Calculated properties

Q: What does r2SCAN give for CrGa4 (Im-3m)?
A: The Cr-projected mean phonon frequency is 317 cm-1 and the Ga-projected mean phonon frequency is 156 cm-1.

Q: What does r2SCAN give for orthorhombic HoAsSe (Pnma)?
A: The Ho-projected mean phonon frequency is 107 cm-1, the As-projected mean phonon frequency is 145 cm-1 and the Se-projected mean phonon frequency is 156 cm-1.

Task: estimate the r2SCAN result for Be4Si2O7(OH)2 (Cmc21).
Answer: Be-projected mean phonon frequency 678 cm-1, H-projected mean phonon frequency 1702 cm-1, Si-projected mean phonon frequency 605 cm-1 and O-projected mean phonon frequency 540 cm-1

Task: estimate the r2SCAN result for Ca2BiScO6 (P21/c).
Answer: Ca-projected mean phonon frequency 208 cm-1, Bi-projected mean phonon frequency 165 cm-1, Sc-projected mean phonon frequency 281 cm-1 and O-projected mean phonon frequency 389 cm-1

Task: estimate the r2SCAN result for cubic yttrium ruthenate (Fd-3m).
Answer: Y-projected mean phonon frequency 169 cm-1, Ru-projected mean phonon frequency 245 cm-1 and O-projected mean phonon frequency 438 cm-1

Task: estimate the r2SCAN+U result for orthorhombic VCa₂O₃ (Immm).
Answer: Ca-projected mean phonon frequency 259 cm-1, V-projected mean phonon frequency 220 cm-1 and O-projected mean phonon frequency 383 cm-1

Q: What does r2SCAN give for monoclinic Mg₂Ca₇N₆ (C2/m)?
A: The Ca-projected mean phonon frequency is 211 cm-1, the Mg-projected mean phonon frequency is 317 cm-1 and the N-projected mean phonon frequency is 378 cm-1.

Q: What does r2SCAN give for hexagonal CrTiP (P-62m)?
A: The Ti-projected mean phonon frequency is 238 cm-1, the Cr-projected mean phonon frequency is 271 cm-1 and the P-projected mean phonon frequency is 356 cm-1.

Q: What does r2SCAN+U give for cubic Cr₃B₇O₁₃Cl?
A: The Cr-projected mean phonon frequency is 222 cm-1, the B-projected mean phonon frequency is 852 cm-1, the O-projected mean phonon frequency is 617 cm-1 and the Cl-projected mean phonon frequency is 110 cm-1.

Task: estimate the r2SCAN result for K2HgCl4·H2O (Pbam).
Answer: K-projected mean phonon frequency 108 cm-1, Hg-projected mean phonon frequency 62 cm-1, O-projected mean phonon frequency 325 cm-1, H-projected mean phonon frequency 1665 cm-1 and Cl-projected mean phonon frequency 138 cm-1

Q: What does r2SCAN+U give for monoclinic V₂ScO₆ (Cm)?
A: The Sc-projected mean phonon frequency is 238 cm-1, the V-projected mean phonon frequency is 344 cm-1 and the O-projected mean phonon frequency is 439 cm-1.

Q: What does r2SCAN give for Gd2MoO3(SeO3)3 (P-1)?
A: The Gd-projected mean phonon frequency is 131 cm-1, the Mo-projected mean phonon frequency is 287 cm-1, the Se-projected mean phonon frequency is 263 cm-1 and the O-projected mean phonon frequency is 435 cm-1.

Task: estimate the r2SCAN+rVV10 result for hexagonal Ba₄OI₆ (P6₃mc).
Answer: Ba-projected mean phonon frequency 83 cm-1, O-projected mean phonon frequency 287 cm-1 and I-projected mean phonon frequency 69 cm-1

Task: estimate the r2SCAN result for orthorhombic RuO₂F (Pnna).
Answer: Ru-projected mean phonon frequency 250 cm-1, O-projected mean phonon frequency 456 cm-1 and F-projected mean phonon frequency 303 cm-1

Q: What does r2SCAN give for orthorhombic Ta₃La₂O₈S₂ (Pnnm)?
A: The La-projected mean phonon frequency is 128 cm-1, the Ta-projected mean phonon frequency is 172 cm-1, the O-projected mean phonon frequency is 438 cm-1 and the S-projected mean phonon frequency is 253 cm-1.

Task: estimate the r2SCAN result for tetragonal calcium metatantalate (P4₂/mnm).
Answer: Ca-projected mean phonon frequency 245 cm-1, Ta-projected mean phonon frequency 169 cm-1 and O-projected mean phonon frequency 442 cm-1

Q: What does r2SCAN+U give for triclinic MnMoO₃(SeO₃)·H₂O (P-1)?
A: The Mn-projected mean phonon frequency is 174 cm-1, the Mo-projected mean phonon frequency is 277 cm-1, the H-projected mean phonon frequency is 1657 cm-1, the Se-projected mean phonon frequency is 252 cm-1 and the O-projected mean phonon frequency is 429 cm-1.

Q: What does r2SCAN+rVV10 give for Tl2GeSe3 (P-1)?
A: The Tl-projected mean phonon frequency is 40 cm-1, the Ge-projected mean phonon frequency is 200 cm-1 and the Se-projected mean phonon frequency is 121 cm-1.

Task: estimate the r2SCAN+rVV10 result for Cd2ZnTe2Se (Cmc21).
Answer: Cd-projected mean phonon frequency 96 cm-1, Zn-projected mean phonon frequency 139 cm-1, Te-projected mean phonon frequency 111 cm-1 and Se-projected mean phonon frequency 151 cm-1

Q: What does r2SCAN+U give for orthorhombic HfMnSb₂O₈ (Cmmm)?
A: The Mn-projected mean phonon frequency is 201 cm-1, the Hf-projected mean phonon frequency is 158 cm-1, the Sb-projected mean phonon frequency is 236 cm-1 and the O-projected mean phonon frequency is 455 cm-1.

Task: estimate the r2SCAN result for monoclinic silicon diphosphate (P2₁/c).
Answer: Si-projected mean phonon frequency 503 cm-1, P-projected mean phonon frequency 674 cm-1 and O-projected mean phonon frequency 578 cm-1

Task: estimate the r2SCAN+U result for monoclinic Nb₂MnMg₂O₈ (C2/c).
Answer: Mg-projected mean phonon frequency 330 cm-1, Mn-projected mean phonon frequency 184 cm-1, Nb-projected mean phonon frequency 256 cm-1 and O-projected mean phonon frequency 444 cm-1

Task: estimate the r2SCAN result for trigonal WSnCaO₆ (P-31c).
Answer: Ca-projected mean phonon frequency 190 cm-1, Sn-projected mean phonon frequency 202 cm-1, W-projected mean phonon frequency 175 cm-1 and O-projected mean phonon frequency 454 cm-1

Q: What does r2SCAN+rVV10 give for cubic Au₃Pr₃Sb₄ (I-43d)?
A: The Pr-projected mean phonon frequency is 106 cm-1, the Au-projected mean phonon frequency is 85 cm-1 and the Sb-projected mean phonon frequency is 118 cm-1.